* C3H6CdO6 (space group C2/c): r2SCAN+rVV10 energy above the convex hull 75 meV per atom, atomization energy per atom 4.48 eV/atom, density 2.70 g/cm^3
* RhTaO4 (space group I4_1md): r²SCAN energy above the convex hull 12 meV per atom, atomization energy per atom 6.31 eV/atom, density 8.58 g/cm^3, formation energy per atom including spin-orbit coupling -2.184 eV/atom
* MoBr2Cl (space group Pmmn): r2SCAN+U+rVV10 energy above the convex hull 38 meV per atom, density 4.23 g/cm^3
* CaLaY2 (space group P4mm): r²SCAN energy above the convex hull 58 meV per atom, atomization energy per atom 3.51 eV/atom, density 4.01 g/cm^3
* NaMnPaS4 (space group Imma): r²SCAN energy above the convex hull 43 meV per atom, atomization energy per atom 4.74 eV/atom, density 4.31 g/cm^3, formation energy per atom including spin-orbit coupling -1.529 eV/atom
* Tl3VCl6 (space group P2_1/c): r2SCAN+U+rVV10 energy above the convex hull 19 meV per atom, density 5.21 g/cm^3, formation energy per atom including spin-orbit coupling -1.247 eV/atom
* YSc3C2S2 (space group P3m1): r²SCAN energy above the convex hull 40 meV per atom, atomization energy per atom 6.18 eV/atom, density 3.97 g/cm^3
* Ca3Cd4ZnO8 (space group C2/m): r²SCAN energy above the convex hull 46 meV per atom, atomization energy per atom 4.18 eV/atom, density 6.14 g/cm^3
* SrNiN3 (space group C2/m): r²SCAN energy above the convex hull 58 meV per atom, atomization energy per atom 4.50 eV/atom, density 3.69 g/cm^3
* SrTa2O6 (strontium metatantalate) (space group P4/mmm): r²SCAN energy above the convex hull 27 meV per atom, atomization energy per atom 7.13 eV/atom, density 7.35 g/cm^3, formation energy per atom including spin-orbit coupling -3.266 eV/atom
* CaInNbO5 (space group C2/c): r²SCAN energy above the convex hull 144 meV per atom, atomization energy per atom 5.77 eV/atom, density 4.52 g/cm^3
* Sr2Ag (space group C2/m): r²SCAN energy above the convex hull 7 meV per atom, atomization energy per atom 2.34 eV/atom, density of states at the Fermi level 0.77 per eV per atom, density 3.93 g/cm^3
* ilmenite NiTiO3 (space group R-3): r2SCAN+U energy above the convex hull 0.0 meV per atom, density 5.07 g/cm^3; vs experiment: density = 5 g/cm³ (hexagonal, 298 K)
* Ra2FeSbO6 (space group Fm-3m): r2SCAN+U energy above the convex hull 0.0 meV per atom, density 8.66 g/cm^3, formation energy per atom including spin-orbit coupling -2.308 eV/atom
* CsNiO2 (space group C2/m): r2SCAN+U energy above the convex hull 4 meV per atom, density 4.24 g/cm^3
* Cs2N2Br (space group C2/m): r2SCAN+rVV10 energy above the convex hull 35 meV per atom, atomization energy per atom 3.49 eV/atom, density 3.67 g/cm^3
* Mg2TeS (space group I-42d): r2SCAN+rVV10 energy above the convex hull 55 meV per atom, atomization energy per atom 3.61 eV/atom, density 3.16 g/cm^3, formation energy per atom including spin-orbit coupling -1.304 eV/atom
* CsRbRuF6 (space group P312): r²SCAN energy above the convex hull 67 meV per atom, atomization energy per atom 3.99 eV/atom, density 3.48 g/cm^3
* VNi14As (space group P4/mmm): r²SCAN energy above the convex hull 53 meV per atom, atomization energy per atom 4.59 eV/atom, density 9.12 g/cm^3
* GdGaO3 (space group Pnma): r²SCAN energy above the convex hull 24 meV per atom, atomization energy per atom 6.02 eV/atom, density 8.14 g/cm^3
* PbSn3Br8 (space group R-3m): r2SCAN+rVV10 energy above the convex hull 50 meV per atom, atomization energy per atom 2.95 eV/atom, density 4.86 g/cm^3, formation energy per atom including spin-orbit coupling -0.806 eV/atom
* TiPd3Zn (space group C2/m): r²SCAN energy above the convex hull 73 meV per atom, atomization energy per atom 4.25 eV/atom, density 9.80 g/cm^3
* Pr5Si2O8(SeO3)3F (space group P-1): r²SCAN (remark: 4f levels left out) energy above the convex hull 0.0 meV per atom, density 5.43 g/cm^3
* RbH2PO3S (space group Cm): r²SCAN energy above the convex hull 0.0 meV per atom, atomization energy per atom 4.17 eV/atom, density 2.68 g/cm^3